Calculated properties

## ordered FeTe₁.₅Se₀.₅ [Pm]
r2SCAN results
log moment slope with log volume: 0.59
hydrostatic bulk modulus: 45.4 GPa

## ScTi₂Ru [Immm]
r2SCAN results
permittivity at 633 nm (ε1): 5.4
permittivity at 633 nm (ε2): 30

## scheelite-type CaZnF₄, aluminum dopant on a zinc site
r2SCAN with HSE06 band edges results
unpaired electrons (charge +1): 0.00
unpaired electrons (charge 0): 1
unpaired electrons (charge -1): 0.00

## TiPt [P2₁/m]
r2SCAN results
density: 13.00 g/cm³
cohesive energy: 6.19 eV/atom
states at Fermi level: 0.624 per eV per atom

## LiAg₃HfTe₄ [P-43m]
r2SCAN with spin–orbit coupling results
valence split off energy: 0.30 eV
valence spin splitting: 2 meV
conduction spin splitting: 33 meV
conduction spin splitting coefficient α: 0.41 eV Å

## SrSc₄S₆ [Cmcm]
r2SCAN results
remark: metallic, and in good metals electrons carry most of the heat
bulk over shear modulus: 1.68
longitudinal sound speed: 6.45 km/s
transverse sound speed: 3.72 km/s
mean sound speed: 4.13 km/s
Debye temperature: 451 K
minimum lattice thermal conductivity: 1.0 W/(m K)

## NiSe [P-3m1], sheet, 4 layers
BEEF-vdW results
cleavage energy: 0.24 J/m2

## SrMg₄AgZn₂ [R-3m]
r2SCAN results
width of hyperbolic range: 0.00 eV
mean interband ε2 from 800 to 2500 nm: 44